Sr3Sn4Bi (I4/mcm) was studied in DFT (r2SCAN), where its formation energy from the elements equals -0.7 eV/atom. Ca7In3N2 (Cmmm) was studied in DFT (r2SCAN), where its formation energy from the elements equals -0.8 eV/atom. Within DFT (r2SCAN), Zr12In3Sb (Pmmm) is found to have a formation energy from the elements of -0.3 eV/atom. Hf6CNO (P312) was studied in MACE-MPA-0 (machine-learned potential), where its formation energy from the elements equals -1.3 eV/atom. Within r²SCAN+rVV10, Rb2HgGeTe4 (I-42m) is found to have a formation energy from the elements of -0.6 eV/atom. Within DFT (r2SCAN), elpasolite Cs2NaSmF6 is found to have a formation energy from the elements of -3.6 eV/atom. Within rev-vdW-DF2, ZrMo3S8 (Imm2) is found to have a formation energy from the elements of -1.1 eV/atom. GaVO4 (Cmcm) was studied in DFT-LDA, where its formation energy from the elements equals -2.5 eV/atom. Within DFT (r2SCAN), CaLa2Pd4As4 (Pmmm) is found to have a formation energy from the elements of -1.1 eV/atom. C2H12B2N2 (P21/c) was studied in r²SCAN+rVV10, where its formation energy from the elements equals -0.3 eV/atom. ZrAs2 (P4/nmm) was studied in DFT (r2SCAN), where its formation energy from the elements equals -0.9 eV/atom. Sr4Pt2Pd (R-3m) was studied in PET-OMat-S (machine-learned potential), where its formation energy from the elements equals -0.7 eV/atom.